Calculated properties

HgZn3Te4 in Pmn2_1, orthorhombic; r2SCAN+rVV10; square root of the per-axis mean-square displacement (MSD) of Hg at 0 K: 0.044 Å; square root of the per-axis mean-square displacement (MSD) of Zn at 0 K: 0.051 Å; square root of the per-axis mean-square displacement (MSD) of Te at 0 K: 0.040 Å
Sm2SCl4 in C2/c, monoclinic; r²SCAN; square root of the per-axis mean-square displacement (MSD) of Sm at 0 K: 0.037 Å; square root of the per-axis mean-square displacement (MSD) of S at 0 K: 0.050 Å; square root of the per-axis mean-square displacement (MSD) of Cl at 0 K: 0.059 Å
indium(III) antimonide (InSb); r2SCAN+rVV10; square root of the per-axis mean-square displacement (MSD) of In at 0 K: 0.044 Å; square root of the per-axis mean-square displacement (MSD) of Sb at 0 K: 0.041 Å
CsNi(CN)2Cl in I4/mmm, tetragonal; r²SCAN; square root of the per-axis mean-square displacement (MSD) of Cs at 0 K: 0.055 Å; square root of the per-axis mean-square displacement (MSD) of Ni at 0 K: 0.047 Å; square root of the per-axis mean-square displacement (MSD) of C at 0 K: 0.066 Å; square root of the per-axis mean-square displacement (MSD) of N at 0 K: 0.072 Å; square root of the per-axis mean-square displacement (MSD) of Cl at 0 K: 0.066 Å
Rb3FeS3 in P2_1/c, monoclinic; r2SCAN+rVV10; square root of the per-axis mean-square displacement (MSD) of Rb at 0 K: 0.057 Å; square root of the per-axis mean-square displacement (MSD) of Fe at 0 K: 0.048 Å; square root of the per-axis mean-square displacement (MSD) of S at 0 K: 0.062 Å
ErNiGa2 in Cmcm, orthorhombic; r²SCAN; square root of the per-axis mean-square displacement (MSD) of Er at 0 K: 0.033 Å; square root of the per-axis mean-square displacement (MSD) of Ni at 0 K: 0.043 Å; square root of the per-axis mean-square displacement (MSD) of Ga at 0 K: 0.042 Å
CrTi6O12 in P-1; r2SCAN+U; square root of the per-axis mean-square displacement (MSD) of Cr at 0 K: 0.035 Å; square root of the per-axis mean-square displacement (MSD) of Ti at 0 K: 0.040 Å; square root of the per-axis mean-square displacement (MSD) of O at 0 K: 0.054 Å
potassium metazirconate (K2ZrO3) in Pnma, orthorhombic; r²SCAN; square root of the per-axis mean-square displacement (MSD) of K at 0 K: 0.062 Å; square root of the per-axis mean-square displacement (MSD) of Zr at 0 K: 0.036 Å; square root of the per-axis mean-square displacement (MSD) of O at 0 K: 0.066 Å
Y2MgMnO6 in P2_1/c, monoclinic; r2SCAN+U; square root of the per-axis mean-square displacement (MSD) of Y at 0 K: 0.035 Å; square root of the per-axis mean-square displacement (MSD) of Mg at 0 K: 0.047 Å; square root of the per-axis mean-square displacement (MSD) of Mn at 0 K: 0.033 Å; square root of the per-axis mean-square displacement (MSD) of O at 0 K: 0.053 Å
η-trimanganese dinitride; r²SCAN; square root of the per-axis mean-square displacement (MSD) of Mn at 0 K: 0.041 Å; square root of the per-axis mean-square displacement (MSD) of N at 0 K: 0.054 Å
BaPtH4 in Immm; r²SCAN; square root of the per-axis mean-square displacement (MSD) of Ba at 0 K: 0.042 Å; square root of the per-axis mean-square displacement (MSD) of Pt at 0 K: 0.037 Å; square root of the per-axis mean-square displacement (MSD) of H at 0 K: 0.146 Å
CsCeCuS3 in Cmcm, orthorhombic; r2SCAN+rVV10; square root of the per-axis mean-square displacement (MSD) of Cs at 0 K: 0.047 Å; square root of the per-axis mean-square displacement (MSD) of Ce at 0 K: 0.035 Å; square root of the per-axis mean-square displacement (MSD) of Cu at 0 K: 0.051 Å; square root of the per-axis mean-square displacement (MSD) of S at 0 K: 0.052 Å
Ba2Cu3O4F2 in I4/mmm, tetragonal; r²SCAN; square root of the per-axis mean-square displacement (MSD) of Ba at 0 K: 0.040 Å; square root of the per-axis mean-square displacement (MSD) of Cu at 0 K: 0.042 Å; square root of the per-axis mean-square displacement (MSD) of O at 0 K: 0.065 Å; square root of the per-axis mean-square displacement (MSD) of F at 0 K: 0.078 Å
CaPtO3 in Cmcm; r²SCAN; square root of the per-axis mean-square displacement (MSD) of Ca at 0 K: 0.045 Å; square root of the per-axis mean-square displacement (MSD) of Pt at 0 K: 0.024 Å; square root of the per-axis mean-square displacement (MSD) of O at 0 K: 0.051 Å
Rb3CuO2 in P2_1/c, monoclinic; r²SCAN; square root of the per-axis mean-square displacement (MSD) of Rb at 0 K: 0.054 Å; square root of the per-axis mean-square displacement (MSD) of Cu at 0 K: 0.050 Å; square root of the per-axis mean-square displacement (MSD) of O at 0 K: 0.076 Å
aluminium tantalate (AlTaO4) in C2/m, monoclinic; r²SCAN; square root of the per-axis mean-square displacement (MSD) of Al at 0 K: 0.042 Å; square root of the per-axis mean-square displacement (MSD) of Ta at 0 K: 0.025 Å; square root of the per-axis mean-square displacement (MSD) of O at 0 K: 0.053 Å
BaSb3 in C2/m, monoclinic; r2SCAN+rVV10; square root of the per-axis mean-square displacement (MSD) of Ba at 0 K: 0.042 Å; square root of the per-axis mean-square displacement (MSD) of Sb at 0 K: 0.043 Å
Mg2ZnF6 in P-3m1, trigonal; r²SCAN; square root of the per-axis mean-square displacement (MSD) of Mg at 0 K: 0.052 Å; square root of the per-axis mean-square displacement (MSD) of Zn at 0 K: 0.043 Å; square root of the per-axis mean-square displacement (MSD) of F at 0 K: 0.059 Å
Na5Dy4Si4O16F in I-4, tetragonal; r²SCAN; square root of the per-axis mean-square displacement (MSD) of Na at 0 K: 0.069 Å; square root of the per-axis mean-square displacement (MSD) of Dy at 0 K: 0.030 Å; square root of the per-axis mean-square displacement (MSD) of Si at 0 K: 0.040 Å; square root of the per-axis mean-square displacement (MSD) of O at 0 K: 0.057 Å; square root of the per-axis mean-square displacement (MSD) of F at 0 K: 0.062 Å
Tl4SiS4 in Cc, monoclinic; r2SCAN+rVV10; square root of the per-axis mean-square displacement (MSD) of Tl at 0 K: 0.048 Å; square root of the per-axis mean-square displacement (MSD) of Si at 0 K: 0.052 Å; square root of the per-axis mean-square displacement (MSD) of S at 0 K: 0.062 Å
MgIn2GeN4 in I-42m, tetragonal; r²SCAN; square root of the per-axis mean-square displacement (MSD) of Mg at 0 K: 0.050 Å; square root of the per-axis mean-square displacement (MSD) of In at 0 K: 0.034 Å; square root of the per-axis mean-square displacement (MSD) of Ge at 0 K: 0.034 Å; square root of the per-axis mean-square displacement (MSD) of N at 0 K: 0.052 Å
LaZr2F11 in Ibam, orthorhombic; r²SCAN; square root of the per-axis mean-square displacement (MSD) of La at 0 K: 0.032 Å; square root of the per-axis mean-square displacement (MSD) of Zr at 0 K: 0.033 Å; square root of the per-axis mean-square displacement (MSD) of F at 0 K: 0.070 Å
luzonite Ga3AlAs4; r²SCAN; square root of the per-axis mean-square displacement (MSD) of Ga at 0 K: 0.043 Å; square root of the per-axis mean-square displacement (MSD) of Al at 0 K: 0.051 Å; square root of the per-axis mean-square displacement (MSD) of As at 0 K: 0.040 Å
CuMnZrS4 in Imma, orthorhombic; r²SCAN; square root of the per-axis mean-square displacement (MSD) of Cu at 0 K: 0.050 Å; square root of the per-axis mean-square displacement (MSD) of Mn at 0 K: 0.047 Å; square root of the per-axis mean-square displacement (MSD) of Zr at 0 K: 0.044 Å; square root of the per-axis mean-square displacement (MSD) of S at 0 K: 0.053 Å
AlCrV2O6 in R3, rhombohedral; r2SCAN+U; square root of the per-axis mean-square displacement (MSD) of Al at 0 K: 0.043 Å; square root of the per-axis mean-square displacement (MSD) of Cr at 0 K: 0.036 Å; square root of the per-axis mean-square displacement (MSD) of V at 0 K: 0.037 Å; square root of the per-axis mean-square displacement (MSD) of O at 0 K: 0.051 Å
Y2ZnS4 thiospinel; r²SCAN; square root of the per-axis mean-square displacement (MSD) of Y at 0 K: 0.041 Å; square root of the per-axis mean-square displacement (MSD) of Zn at 0 K: 0.048 Å; square root of the per-axis mean-square displacement (MSD) of S at 0 K: 0.052 Å